First-principles data

Crystal & Theory & Work of interfacial separation [J m-2] & Minimum distance across the interface d$_{min}$ [Å] & Interface dipole barrier [eV] \\
\hline
pyrochlore Gd$_2$Ti$_2$O$_7$(110)/cubic GaAs(110) stack & r²SCAN+rVV10 & 0.52 & 1.94 & -1.62 \\